DFT results

Cs3Bi2NpS6 (C2/m) by r2SCAN+rVV10 => energy above the convex hull 0.0 meV atom⁻¹, E_coh 3.84 eV per atom, ρ 5.70 g/cm^3, ΔEf with SOC -1.194 eV per atom
RbBiS2 (R-3m, No. 166), free carriers (electrons) by HSE06 + spin-orbit coupling => S at carrier concentration 1e+18 cm⁻³ and T = 600 K -486 uV/K, S at carrier concentration 1e+19 cm⁻³ and T = 600 K -292 uV/K, S at carrier concentration 1e+20 cm⁻³ and T = 600 K -126 uV/K
YTiGe3 (P6_3/mmc, No. 194) by r2SCAN => worst-axis resistivity scaling figure of merit ρ0 × λ 32.1 ×10⁻¹⁶ Ω m²
BaMg5Bi4 (P-3m1, No. 164), Cr_Mg, site 2d at 1/3 2/3 0.2 by r2SCAN+rVV10 with HSE06 band edges => no. of unpaired electrons for defect charge +1 3, no. of unpaired electrons for defect charge 0 4, no. of unpaired electrons for defect charge -1 5